Simulation summary

Experiment gives BiCuS2 (Pnma) a formation enthalpy of -138.2 kJ/mol (298 K, EMF). Within r²SCAN, emplectite (BiCuS2) is found to have a formation enthalpy of -0.36 eV per atom.
ZrAsTe (Immm) was studied in r2SCAN+rVV10, where its formation enthalpy equals -1.04 eV per atom.
Within r2SCAN+rVV10, Se0.61Ga0.25Ge0.14 glass (remark: a learned potential made the glass; its conductivities tend to be high) is found to have a 300 K min. thermal conductivity (Cahill-Pohl) of 0.37 W/mK, a high-temperature minimum thermal conductivity (Cahill model) of 0.38 W/mK, a vL of 2.88 km/s and a shear-wave velocity VS of 1.63 km/s.
RhSc2 (Fd-3m) was studied in r²SCAN, where its Sc 3d orbital occupancy per atom equals 1.8, its centre of gravity of the occupied Sc 3d states with respect to the Fermi energy equals -1.63 eV, its Rh 4d orbital occupancy per atom equals 8.5 and its centre of gravity of the occupied Rh 4d states with respect to the Fermi energy equals -2.60 eV.